cubic CdCu4Yb in F-43m, no. 216; DFT (r2SCAN); states at Fermi level with spin-orbit coupling: 0.89 per eV per atom
monoclinic Sn2Pt6B in C2/m, no. 12; DFT (r2SCAN); states at Fermi level with spin-orbit coupling: 0.28 per eV per atom